Calculated properties

formula & space group & functional & result \\
\hline
InAl4PSb4 & I-4 & optB86b-vdW & cell volume V (20 atoms) 571.0 Å³ \\
Cs3Sn2Br9 & P-3m1 & r²SCAN+rVV10 & cell volume V (Z = 2) 1011 Å³ \\
ZrTaC2 & P4/mmm & TPSS & cell volume V 48.04 Å³; number of formula units Z 1 \\
AgCuZn2 & P4/mmm & GGA-PBE & cell volume V 58.43 Å³; number of atoms in the cell 4 \\
B19 MoRh & - & optB88-vdW & cell volume V (4 atoms) 58.92 Å³; volume per atom 14.73 Å³ \\
tetragonal Mn2Ru3Pt2Ni3 & P4/mmm & GGA-PBEsol & cell volume V (10 atoms) 125.7 Å³; volume per atom 12.57 Å³ \\
tetragonal Ca4Zn & I4/mmm & r²SCAN & cell volume V (Z = 2) 352.2 Å³ \\
triclinic Ta11CoSi4 & P-1 & r²SCAN & cell volume V 523.2 Å³; number of atoms in the cell 32 \\
triclinic BiCu3O4 & P-1 & r²SCAN+rVV10 & cell volume V 420.2 Å³; number of atoms in the cell 32 \\
tetragonal Mg2Fe3GeSi2N8 & P-4 & r²SCAN & cell volume V (Z = 1) 175.2 Å³ \\
orthorhombic W3CoB3 & Cmcm & r²SCAN & cell volume V (28 atoms) 285.9 Å³ \\
Sr3YScAs4 & P21/m & r²SCAN & cell volume V (72 atoms) 2087 Å³ \\